First-principles data

At the r2SCAN level, a neutral Mg vacancy in MgAu5As [P4/mmm] (28-atom cell) shows a mean outward relaxation of the nearest neighbours around the defect of -0.035 angstrom and a maximum atomic displacement in the host lattice of 0.043 angstrom.
At the r2SCAN level, the neutral V_La defect in Ca3La2 [R-3m] (simulation box of 35 atoms) shows a mean outward relaxation of the nearest neighbours around the defect of 0.025 angstrom and a maximum atomic displacement in the host lattice of 0.171 angstrom.
According to r2SCAN, the neutral V_B defect in BN3Zr4 [Pm-3m] (simulation box of 32 atoms) has a mean outward relaxation of the nearest neighbours around the defect of 0.041 angstrom and a maximum atomic displacement in the host lattice of 0.041 angstrom.
According to r2SCAN, the neutral V_Ba defect (4-fold site) in As2Ba5 [P-1] (simulation box of 28 atoms) has a mean outward relaxation of the nearest neighbours around the defect of 0.284 angstrom and a maximum atomic displacement in the host lattice of 0.658 angstrom.